DFT (LDA) predicts that vanadium carbide (V2C) (P-3m1) (remark: doubtful) has an average Fermi velocity of 2.079 10⁵ m/s.